DFT results

With r2SCAN shifted to the HSE06 gap, we obtain for LiPaVS$_4$ in Imma, #74 a refractive index at 589 nm for light polarized along a of 3.02, a refractive index along the b axis at 589 nm of 3.13 and an index of refraction along c at a wavelength of 589 nm of 3.42. With r2SCAN shifted to the HSE06 gap, we obtain for NaCaHCl$_2$ in P4/nmm, #129 a real part of the refractive index at 589 nm with the electric field perpendicular to c of 1.76 and an index of refraction along c at a wavelength of 589 nm of 1.75. Calculations on RbTl$_2$ZnBr$_5$ in I4/mcm, #140 with r2SCAN shifted to the HSE06 gap+SOC yield a real part of the refractive index at 589 nm with the electric field perpendicular to c of 2.17 and an index of refraction along c at a wavelength of 589 nm of 2.11. With r2SCAN+rVV10 shifted to the HSE06 gap, we obtain for AlSb$_2$Se$_2$Cl$_4$ in P$\bar{1}$, #2 a n(589 nm) at 36° from the a axis of 2.41, a refractive index at 589 nm at 36° to the c axis of 2.43 and a refractive index at 589 nm in a direction 56° from the b axis of 3.46. With r2SCAN+rVV10 shifted to the HSE06 gap, we obtain for 2H-CrSe$_2$ a real part of the refractive index at 589 nm with the electric field perpendicular to c of 4.01 and an index of refraction along c at a wavelength of 589 nm of 3.94. Calculations on Fr$_2$PtH$_4$ in I4/mmm, #139 with r2SCAN+rVV10 shifted to the HSE06 gap yield a real part of the refractive index at 589 nm with the electric field perpendicular to c of 1.88 and an index of refraction along c at a wavelength of 589 nm of 1.90. With r2SCAN+rVV10 shifted to the HSE06 gap, we obtain for C9H11CuNO3 in P-1 a n(589 nm) at 10° from the a axis of 1.57, a refractive index at 589 nm at 19° to the c axis of 1.75 and a refractive index at 589 nm in a direction 31° from the b axis of 1.80. Calculations on orthorhombic antiperovskite Ba$_3$SiO with r2SCAN+rVV10 shifted to the HSE06 gap yield a refractive index at 589 nm for light polarized along a of 3.10, a refractive index along the b axis at 589 nm of 3.14 and an index of refraction along c at a wavelength of 589 nm of 3.18. With r2SCAN+U shifted to the HSE06 gap, we obtain for Sr$_2$YGaCr$_2$O$_7$ in Ima2, #46 a refractive index at 589 nm for light polarized along a of 2.39, a refractive index along the b axis at 589 nm of 2.09 and an index of refraction along c at a wavelength of 589 nm of 2.09. With r2SCAN shifted to the HSE06 gap, we obtain for Li4ZnNpO6 in C2 a n (λ = 589 nm, E nearly ⊥ ab) of 1.99, a refractive index along the b axis at 589 nm of 2.05 and a n(589 nm) at 8° from the a axis of 2.07. With r2SCAN shifted to the HSE06 gap, we obtain for NaLi2YAs2 in P-3m1 a real part of the refractive index at 589 nm with the electric field perpendicular to c of 3.88 and an index of refraction along c at a wavelength of 589 nm of 4.43. Calculations on Ce4AuN4Br3 in Amm2 with r2SCAN shifted to the HSE06 gap yield a refractive index at 589 nm for light polarized along a of 4.15, a refractive index along the b axis at 589 nm of 4.16 and an index of refraction along c at a wavelength of 589 nm of 3.97. Calculations on Ba$_2$LaWO$_6$ in C2/m, #12 with r2SCAN+U shifted to the HSE06 gap yield a n(589 nm) at 22° from the a axis of 2.24, a refractive index at 589 nm in a direction 44° from the b axis of 2.32 and a refractive index at 589 nm at 46° to the c axis of 2.34. Calculations on PbInSe$_2$Br in P2$_1$/m, #11 with r2SCAN+rVV10 shifted to the HSE06 gap yield a n (λ = 589 nm, E nearly ⊥ bc) of 2.78, a refractive index at 589 nm at 9° to the c axis of 3.01 and a refractive index along the b axis at 589 nm of 3.32. With r2SCAN+U shifted to the HSE06 gap, we obtain for Ca$_6$Co$_5$O$_{15}$ in C2, #5 a refractive index at 589 nm at 41° to the c axis of 2.32, a refractive index along the b axis at 589 nm of 2.33 and a n(589 nm) at 36° from the a axis of 2.65. Calculations on C$_{11}$H$_{10}$O$_2$ in P$\bar{1}$, #2 with r2SCAN+rVV10 shifted to the HSE06 gap yield a refractive index at 589 nm for light polarized along a of 1.54, a refractive index at 589 nm in a direction 32° from the b axis of 1.90 and a refractive index at 589 nm at 20° to the c axis of 2.24. Calculations on MgSnI4 in C2/m with r2SCAN+rVV10 shifted to the HSE06 gap yield a n(589 nm) at 17° from the a axis of 2.45, a refractive index along the b axis at 589 nm of 2.57 and a refractive index at 589 nm at 11° to the c axis of 2.64. With r2SCAN shifted to the HSE06 gap, we obtain for Sr$_2$Ag$_2$SeSF$_2$ in P4mm, #99 a real part of the refractive index at 589 nm with the electric field perpendicular to c of 2.48 and an index of refraction along c at a wavelength of 589 nm of 2.37. Calculations on Ba$_3$La$_2$Ti$_2$Nb$_2$O$_{15}$ in P$\bar{3}$m1, #164 with r2SCAN shifted to the HSE06 gap yield a real part of the refractive index at 589 nm with the electric field perpendicular to c of 2.29 and an index of refraction along c at a wavelength of 589 nm of 2.20. Calculations on Rb2TeI4Br2 in C2/m with r2SCAN+rVV10 shifted to the HSE06 gap yield a n (λ = 589 nm, E nearly ⊥ bc) of 2.49, a refractive index at 589 nm at 7° to the c axis of 3.01 and a refractive index along the b axis at 589 nm of 3.19. With r2SCAN shifted to the HSE06 gap, we obtain for RbK2Rh3F12 in R-3m a real part of the refractive index at 589 nm with the electric field perpendicular to c of 1.74 and an index of refraction along c at a wavelength of 589 nm of 1.64. Calculations on La$_6$Ga$_{11}$NbO$_{28}$ in C2, #5 with r2SCAN shifted to the HSE06 gap yield a RI (589 nm, ⊥ bc plane) of 1.94, a refractive index along the b axis at 589 nm of 1.94 and an index of refraction along c at a wavelength of 589 nm of 1.97. With r2SCAN+rVV10 shifted to the HSE06 gap, we obtain for HfTiS$_4$ in P2/m, #10 an index of refraction along c at a wavelength of 589 nm of 3.38, a refractive index along the b axis at 589 nm of 4.13 and a refractive index at 589 nm for light polarized along a of 4.41. Calculations on RbCo(SO$_4$)$_2$ in P$\bar{1}$, #2 with r2SCAN+U shifted to the HSE06 gap yield a refractive index at 589 nm at 54° to the c axis of 1.77, a refractive index at 589 nm in a direction 45° from the b axis of 1.84 and a n(589 nm) at 36° from the a axis of 2.08. Calculations on SrCa$_2$Te$_3$ in Immm, #71 with r2SCAN+rVV10 shifted to the HSE06 gap yield a refractive index at 589 nm for light polarized along a of 2.57, a refractive index along the b axis at 589 nm of 2.56 and an index of refraction along c at a wavelength of 589 nm of 2.57. With r2SCAN+U shifted to the HSE06 gap, we obtain for Mo(PO$_4$)F in C2/m, #12 a refractive index at 589 nm at 18° to the c axis of 1.80, a n(589 nm) at 10° from the a axis of 2.01 and a refractive index along the b axis at 589 nm of 2.10. Calculations on MgInAlTe$_4$ in I$\bar{4}$, #82 with r2SCAN+rVV10 shifted to the HSE06 gap yield a real part of the refractive index at 589 nm with the electric field perpendicular to c of 3.03 and an index of refraction along c at a wavelength of 589 nm of 2.97. With r2SCAN+rVV10 shifted to the HSE06 gap, we obtain for C$_{11}$H$_{18}$N$_4$O$_5$SZn in P$\bar{1}$, #2 a refractive index at 589 nm in a direction 42° from the b axis of 1.59, a refractive index at 589 nm at 38° to the c axis of 1.69 and a n(589 nm) at 10° from the a axis of 1.76. With r2SCAN+U+rVV10 shifted to the HSE06 gap, we obtain for CrGe$_2$F$_6$ in C2/c, #15 a refractive index along the b axis at 589 nm of 1.68, a refractive index at 589 nm at 14° to the c axis of 1.69 and a n(589 nm) at 32° from the a axis of 1.73. With r2SCAN+rVV10 shifted to the HSE06 gap, we obtain for GaSe$_2$ in P1, #1 a refractive index at 589 nm at 39° to the c axis of 2.90, a n(589 nm) at 40° from the a axis of 2.99 and a n(589 nm) at 51° from the a axis of 3.34. With r2SCAN shifted to the HSE06 gap+SOC, we obtain for Ag$_2$PbSnCl$_6$ in R3, #146 a real part of the refractive index at 589 nm with the electric field perpendicular to c of 2.16 and an index of refraction along c at a wavelength of 589 nm of 2.08. Calculations on ThAgPO in P4/nmm, #129 with r2SCAN shifted to the HSE06 gap yield a real part of the refractive index at 589 nm with the electric field perpendicular to c of 3.89 and an index of refraction along c at a wavelength of 589 nm of 4.08.